Computed values

| Compound | Symmetry | Theory | Result | observed |
|---|---|---|---|---|
| tetragonal YbGa₆ | P4/nbm, no. 125 | r2SCAN | energy above hull 6 meV/atom; cohesive energy 3.03 eV/atom; states at Fermi level 0.32 per eV per atom; unenhanced Sommerfeld coefficient 5.32 mJ/(mol K²); density 7.28 g/cm³; formation energy with spin-orbit coupling -0.306 eV/atom | - |
| hexagonal DyPdIn | P6̄2m, no. 189 | r2SCAN | energy above hull 0.0 meV/atom; states at Fermi level 0.79 per eV per atom; unenhanced Sommerfeld coefficient 5.58 mJ/(mol K²); density 9.85 g/cm³ | - |
| tetragonal MnNiRhSn | I4̄m2, no. 119 | r2SCAN | energy above hull 37 meV/atom; cohesive energy 4.53 eV/atom; states at Fermi level 0.36 per eV per atom; unenhanced Sommerfeld coefficient 3.44 mJ/(mol K²); density 9.54 g/cm³; formation energy with spin-orbit coupling -0.386 eV/atom | - |
| tetragonal Ag₂Ga₂Bi | P4/mbm, no. 127 | r2SCAN | energy above hull 187 meV/atom; cohesive energy 2.57 eV/atom; states at Fermi level 0.36 per eV per atom; unenhanced Sommerfeld coefficient 4.25 mJ/(mol K²); density 9.10 g/cm³; formation energy with spin-orbit coupling 0.182 eV/atom | - |
| Co2Al5 | P63/mmc | r2SCAN | energy above hull 0.0 meV/atom; cohesive energy 4.32 eV/atom; states at Fermi level 0.12 per eV per atom; unenhanced Sommerfeld coefficient 2.03 mJ/(mol K²); density 4.45 g/cm³ | density 4.329 g/cm³ (X-ray) |
| monoclinic Y₂IrGe | P2₁/m, no. 11 | r2SCAN | energy above hull 22 meV/atom; cohesive energy 5.75 eV/atom; states at Fermi level 0.70 per eV per atom; unenhanced Sommerfeld coefficient 6.60 mJ/(mol K²); density 8.20 g/cm³; formation energy with spin-orbit coupling -0.933 eV/atom | - |
| Sr3AuSn3Bi2 | P-62m | r2SCAN+rVV10 | energy above hull 51 meV/atom; cohesive energy 3.47 eV/atom; states at Fermi level 0.47 per eV per atom; unenhanced Sommerfeld coefficient 9.99 mJ/(mol K²); density 7.46 g/cm³; formation energy with spin-orbit coupling -0.681 eV/atom | - |
| La2Ru2In | C2/c | r2SCAN | energy above hull 28 meV/atom; cohesive energy 4.95 eV/atom; states at Fermi level 0.42 per eV per atom; unenhanced Sommerfeld coefficient 4.95 mJ/(mol K²); density 8.27 g/cm³ | - |